DFT results

Compound	Symmetry	Theory	Result
C4H9N4Sb	P-1	r2SCAN+rVV10	mean Bader charge (Sb) 1.66 e; mean Bader charge (C) 0.09 e; mean Bader charge (N) -0.53 e; mean Bader charge (H) 0.01 e
Sc$_{2}$Mg$_{3}$Ag$_{4}$	P-3m1, #164	r²SCAN	mean Bader charge (Sc) 1.50 e; mean Bader charge (Mg) 1.41 e; mean Bader charge (Ag) -1.81 e
Ca$_{9}$In$_{4}$N	I4/m, #87	r²SCAN	mean Bader charge (Ca) 1.28 e; mean Bader charge (In) -2.36 e; mean Bader charge (N) -2.06 e
Y$_{3}$Pd$_{2}$	P4/mbm, #127	r²SCAN	mean Bader charge (Y) 1.34 e; mean Bader charge (Pd) -2.02 e
Sc$_{2}$PtAl	P4/mmm, #123	r²SCAN	mean Bader charge (Sc) 1.51 e; mean Bader charge (Pt) -2.05 e; mean Bader charge (Al) -0.98 e
Na$_{2}$PbSnS$_{4}$	Pmn2$_{1}$, #31	r2SCAN+rVV10	mean Bader charge (Na) 0.86 e; mean Bader charge (Pb) 1.05 e; mean Bader charge (Sn) 1.61 e; mean Bader charge (S) -1.09 e
Au$_{5}$Si	P1, #1	r²SCAN	mean Bader charge (Au) -0.23 e; mean Bader charge (Si) 1.14 e
HfGa$_{12}$	Im-3, #204	r²SCAN	mean Bader charge (Hf) 1.20 e; mean Bader charge (Ga) -0.10 e
Na$_{2}$CaUO$_{4}$	P2/m, #10	r2SCAN+U	mean Bader charge (Na) 0.87 e; mean Bader charge (Ca) 1.54 e; mean Bader charge (U) 2.42 e; mean Bader charge (O) -1.42 e
BaF$_{4}$	P2$_{1}$/m, #11	r²SCAN	mean Bader charge (Ba) 1.77 e; mean Bader charge (F) -0.44 e
Y$_{2}$PtAu$_{3}$Al$_{4}$	P-4m2, #115	r²SCAN	mean Bader charge (Y) 1.79 e; mean Bader charge (Pt) -2.23 e; mean Bader charge (Au) -2.78 e; mean Bader charge (Al) 1.74 e
Mg$_{2}$Rh$_{5}$BeB$_{2}$	P4/mbm, #127	r²SCAN	mean Bader charge (Mg) 1.63 e; mean Bader charge (Rh) -0.92 e; mean Bader charge (Be) 1.41 e; mean Bader charge (B) -0.03 e
La2ScP3	P-3m1	r²SCAN	mean Bader charge (La) 1.69 e; mean Bader charge (Sc) 1.74 e; mean Bader charge (P) -1.71 e
YNiRuB$_{2}$	I-4m2, #119	r²SCAN	mean Bader charge (Y) 1.79 e; mean Bader charge (Ni) -0.19 e; mean Bader charge (Ru) -0.53 e; mean Bader charge (B) -0.54 e
C$_{14}$H$_{14}$Br$_{4}$Hg$_{2}$S$_{2}$	C2/c, #15	r2SCAN+rVV10	mean Bader charge (Hg) 0.69 e; mean Bader charge (C) -0.06 e; mean Bader charge (H) 0.07 e; mean Bader charge (S) 0.04 e; mean Bader charge (Br) -0.41 e
SrRhB	P4/nmm	r2SCAN+rVV10	mean Bader charge (Rh) -0.52 e; mean Bader charge (B) -0.50 e
Sr$_{5}$Cd$_{4}$In	P4/mmm, #123	r²SCAN	mean Bader charge (Sr) 1.26 e; mean Bader charge (Cd) -1.24 e; mean Bader charge (In) -1.36 e
W$_{2}$CrAl	Immm, #71	r²SCAN	mean Bader charge (W) -0.73 e; mean Bader charge (Cr) 0.17 e; mean Bader charge (Al) 1.29 e
Fr2MgZn3F12	R-3m	r²SCAN	mean Bader charge (Fr) 0.96 e; mean Bader charge (Mg) 1.80 e; mean Bader charge (Zn) 1.69 e; mean Bader charge (F) -0.73 e
MoCo$_{2}$Rh	Ama2, #40	r²SCAN	mean Bader charge (Mo) 0.79 e; mean Bader charge (Co) -0.08 e; mean Bader charge (Rh) -0.63 e
CaMg2Au2Ga2	R-3m	r²SCAN	mean Bader charge (Ca) 1.43 e; mean Bader charge (Mg) 1.55 e; mean Bader charge (Au) -2.12 e; mean Bader charge (Ga) -0.14 e
CaRh$_{6}$Ge$_{4}$	P-6m2, #187	r²SCAN	mean Bader charge (Ca) 1.42 e; mean Bader charge (Rh) -0.43 e; mean Bader charge (Ge) 0.30 e
CaAu$_{8}$Al$_{2}$	C2/m, #12	r²SCAN	mean Bader charge (Ca) 1.47 e; mean Bader charge (Au) -0.66 e; mean Bader charge (Al) 1.89 e
β-Ni$_{2}$P$_{2}$O$_{7}$	-	r2SCAN+U	mean Bader charge (Ni) 1.44 e; mean Bader charge (P) 3.91 e; mean Bader charge (O) -1.53 e